First-principles data

When a two-dimensional structure of AlNi₅Se₂ in I4/mmm (3 monolayers) is calculated with PBEsol+DMFT, the Sommerfeld coefficient γ is 13.536 mJ/(mol K²).
When Al₂Co₂Ti in R3m (under uniaxial strain of -1% in the [0001] direction) is calculated with PBEsol+DMFT, the Sommerfeld coefficient γ is 24.645 mJ/(mol K²).
When CaFeSn2 in Cmcm is calculated with PBEsol+DMFT, the Sommerfeld coefficient γ is 43.00 mJ/(mol K²).
When Al₄CuNiRh₆ in I4/mmm is calculated with PBEsol+DMFT, the Sommerfeld coefficient γ is 29.76 mJ/(mol K²).
We ran PBEsol+DMFT on the Al₁₂Ti(001) surface in Im3̄ (3.8 Å thick film) and found that its Sommerfeld coefficient γ is 40.13 mJ/(mol K²).
We ran PBEsol+DMFT on Co₈Cu₂Ni in C2/m and found that its Sommerfeld coefficient γ is 219.1 mJ/(mol K²).
When Sr2PdGa3 in P-6m2 is calculated with PBEsol+DMFT, the Sommerfeld coefficient γ is 9.594 mJ/(mol K²).
We ran PBEsol+DMFT on AlIr₂VY in I4̄m2 and found that its Sommerfeld coefficient γ is 20.260 mJ/(mol K²).
When CrNbP in P6̄2m is calculated with PBEsol+DMFT, the Sommerfeld coefficient γ is 12.168 mJ/(mol K²).
We ran PBEsol+DMFT on Co₃GaSc₂ in R3̄m (under uniaxial strain of -0.5% in the [11̄00] direction) and found that its Sommerfeld coefficient γ is 19.668 mJ/(mol K²).
When S₂Se₂Sn₂Te₂V in C2/m is calculated with PBEsol+DMFT, the Sommerfeld coefficient γ is 28.674 mJ/(mol K²).
We ran PBEsol+DMFT on HfN₄Ta₂V in P4mm (cell parameters taken from Ta₂NbVN₄) and found that its Sommerfeld coefficient γ is 12.480 mJ/(mol K²).
We ran PBEsol+DMFT on A15 Nb₃Si in Pm3̄n (biaxial ε_∥ = +2.4%, (111) plane) and found that its Sommerfeld coefficient γ is 13.960 mJ/(mol K²). In experiments on unstrained Nb3Si (A15, Pm-3n), the Sommerfeld coefficient is 24 mJ/(mol K²).
When Ru4Al in I4/m is calculated with PBEsol+DMFT, the Sommerfeld coefficient γ is 16.150 mJ/(mol K²).
When Co₅Cr in Pm is calculated with PBEsol+DMFT, the Sommerfeld coefficient γ is 46.530 mJ/(mol K²).
We ran PBEsol+DMFT on GaIrV₆ in F4₁32 ((2,2) superlattice) and found that its Sommerfeld coefficient γ is 24.888 mJ/(mol K²).
We ran PBEsol+DMFT on CGaMo₂ in P6̄m2 and found that its Sommerfeld coefficient γ is 6.164 mJ/(mol K²).
When Br₆Cs₂Mo in P3̄m1 is calculated with PBEsol+DMFT, the Sommerfeld coefficient γ is 126.99 mJ/(mol K²).
We ran PBEsol+DMFT on Pd4Ni in I4/mmm (+2% uniaxial strain along [110], other dimensions held) and found that its Sommerfeld coefficient γ is 42.165 mJ/(mol K²).
When MnAl2Ge in P63/mmc is calculated with PBEsol+DMFT, the Sommerfeld coefficient γ is 5.464 mJ/(mol K²).
When the (100) surface of SrFe2NAs in Cmcm (3.9 Å film) is calculated with PBEsol+DMFT, the Sommerfeld coefficient γ is 37.355 mJ/(mol K²).
When NbS₂Se₂Sn in P3̄m1 (biaxial ε_∥ = +1%, (0001) plane) is calculated with PBEsol+DMFT, the Sommerfeld coefficient γ is 7.368 mJ/(mol K²).
We ran PBEsol+DMFT on Ni4Cd3Al in I4/mmm (on the lattice of Pd4Cd3Al) and found that its Sommerfeld coefficient γ is 20.224 mJ/(mol K²).
We ran PBEsol+DMFT on A15 GeMo₃ and found that its Sommerfeld coefficient γ is 5.544 mJ/(mol K²).